DFT results

- Mn1 Ni1 Sb2 (P-3m1): r²SCAN+DMFT at 600 K with a fixed double counting, paramagnetic, with an assumed rate for phonons DMFT resistivity at 600 K 90 μΩ-cm, thermopower S (DMFT, PM phase, 600 K) -10 μV/K
- S8 Sn1 Tl3 Y3 (R-3m): r²SCAN+rVV10 convex hull distance ΔE_hull 37 meV atom⁻¹, atomization energy per atom 4.67 eV/atom, ρ 5.15 g cm⁻³, formation energy E_f calculated with spin–orbit coupling (SOC) -1.423 eV/atom
- Mg1 Rh2 Sr2 (Immm): r²SCAN g(E_F) 0.40 per eV per atom
- Ge2 La1 Pd1 Sn1 (I4mm): r²SCAN+rVV10 volume 21.9 Å³ per atom
- Ga1 Y1 (Cmcm): rSCAN theoretical band-gap energy 0.00 eV
- Fe13 Ga3 (Amm2): r²SCAN+DMFT at 600 K with a fixed double counting, paramagnetic, with an assumed rate for phonons DMFT resistivity at 600 K 132 μΩ-cm, Seebeck coefficient S at T = 600 K from dynamical mean-field theory 3.2 μV/K
- Cl5 Fe1 Mn1 Rb1 (C2/c): r²SCAN+U+rVV10 heat of formation -1.62 eV/atom
- NbP (P-6m2): r²SCAN g(E_F) 0.19 per eV per atom
- F4 Li1 Np1 (C2/c): HSE theoretical band-gap energy 4.03 eV
- Ir2 Ru1 Sc4 Sn1 (R-3m): r²SCAN DOS at E_F with SOC 0.29 per eV per atom
- C6H8N2O2 (P2_1/c): r²SCAN+rVV10 K_0 17 GPa
- Au2 Ga4 Sc3 (C2/m): r²SCAN elastic modulus c11 167 GPa, elastic modulus c12 83.2 GPa, elastic modulus c13 57.0 GPa, elastic modulus c22 202 GPa, elastic modulus c23 68.0 GPa, elastic modulus c33 167 GPa
- ordered In0.5Al1.5NAs (P3m1), +2.4% [1-100]/[11-20] shear strain: MACE-MPA-0 (machine-learned potential) lowest Γ-point phonon frequency excluding acoustic modes (imaginary reported as negative) 58.43 cm^-1
- Hf5 N3 Sc1 (C2/m), (110) facet: r²SCAN surface energy per unit area 2.27 J/m²
- FeRh2S4 (Fd-3m), (100) surface, ending in Fe over 2 S, from the bulk band edges: r²SCAN E_vac − E_VBM 5.39 eV
- B2 Ru2 Tb1 (I4/mmm), -1.5% uniaxial deformation along [110]: HSE N(E) within ~0.2 eV of E_F 0.258 states/eV per atom, spin polarization P close to the Fermi level 9.06 %, largest atomic spin magnetic moment 6.055 Bohr magnetons, ΔE vs. the undeformed cell 3.942 meV atom⁻¹, uniaxial tensile stress (negative in compression) -5.529 GPa